At the r²SCAN + SOC level, electron transport in CdGa4As4Se (space group R3m, rhombohedral) shows a maximum S²σ/τ at 300 K of 1.4 ×10¹⁰ W/(m K² s), a maximum S²σ/τ at 600 K of 5.0 ×10¹⁰ W/(m K² s) and a maximum S²σ/τ at 900 K of 13 ×10¹⁰ W/(m K² s).